Computed values

[MACE-MPA-0 (machine-learned potential)] ScGaO3 in C2/m: unit cell volume (20 atoms) = 227.0 Å³
[MACE-MPA-0 (machine-learned potential)] InS in I4/mcm: conventional cell volume (16 atoms) = 432.0 Å³
[HSE06+D3] MgGa2Se4 in R-3m: unit-cell volume (hexagonal axes, Z = 3) = 485.7 Å³
[r2SCAN+rVV10] Ti6CuNi in P4/mmm: conventional cell volume (8 atoms) = 122.2 Å³
[r²SCAN] Ir8Cu in I4/mmm: unit cell volume = 252.4 Å³, number of formula units Z = 2
[r²SCAN] MnIrO4 in I4_1md: cell volume = 238.6 Å³, number of atoms in the cell = 24, volume per atom = 9.940 Å³
[GAM] YHg2Al2 in I4/mmm: unit cell volume = 218.7 Å³, number of formula units Z = 2, volume per atom = 21.87 Å³
[r2SCANh] monoclinic LaNbO4: unit cell volume (Z = 4) = 333.6 Å³
[PET-OMAD-S (machine-learned potential)] In2GaSb3 in Imm2: unit cell volume = 389.6 Å³, number of formula units Z = 2
[r²SCAN] MnFeIr2Co2Ga2 in P-4m2: volume of the conventional unit cell = 102.8 Å³, number of atoms in the cell = 8, volume per atom = 12.85 Å³
[GFN1-xTB (tight binding)] Ga2Al2As3Sb in Fmm2: volume of the conventional unit cell = 763.7 Å³, number of formula units Z = 4, volume per atom = 23.87 Å³
[MS-B86bl] ScVB4 in P6/mmm: unit cell volume = 53.32 Å³, number of atoms in the cell = 6
[r²SCAN] InAl2P2As in Cm: cell volume V = 274.7 Å³, number of formula units Z = 2, volume per atom = 22.89 Å³
[r2SCAN+rVV10] Sr2Ni2In5Sn in C2: unit-cell volume (Z = 2) = 479.4 Å³
[LDA] Sc2TeS in R3m: unit cell volume (hexagonal axes) = 235.3 Å³, number of atoms in the cell = 12
[GGA-PBE] CaNi4B4 in P42/nmc: cell volume = 179.5 Å³, number of atoms in the cell = 18
[GGA-PBE] SnSi3Ge4 in R3m: cell volume V (hexagonal axes, 24 atoms) = 570.8 Å³
[PW91] CsCl-type LiAu: conventional cell volume (2 atoms) = 30.90 Å³, volume per atom = 15.45 Å³
[GGA-PBE] InScAl2O6 in P2_1/c: unit cell volume (Z = 2) = 225.1 Å³
[PET-MAD-S 1.6 (machine-learned potential)] RbF2 in I4/mmm: cell volume V (Z = 2) = 114.5 Å³
[GGA-PBE] In2Ga3As4Sb in Cm: unit cell volume (20 atoms) = 550.2 Å³, volume per atom = 27.51 Å³
[GGA-PBEsol] LaAl3 in Pmmn: volume of the unit cell (Z = 2) = 172.2 Å³
[GGA-PBE] Zr3Cu4Si6 in I4/mmm: conventional cell volume = 393.9 Å³, number of atoms in the cell = 26
[r²SCAN] Sr2LuRuO6 in P4/mmm (remark: not the ground state): volume of the conventional unit cell = 137.6 Å³, number of formula units Z = 1